Calculated properties

Ba2MgOsO6 (Fm-3m) by r²SCAN => energy release (−ΔE) on reactive uptake of CO2 1.24 eV per molecule, first-step gravimetric CO2 capacity 15.0 %
α-LiAlO2 (R-3m), species: CO2 H2O by r²SCAN => energy release (−ΔE) on reactive uptake of CO2 1.22 eV per molecule, first-step gravimetric CO2 capacity 26.7 %, energy release (−ΔE) on reactive uptake of H2O 0.66 eV per molecule, first-step gravimetric H2O capacity 82.0 %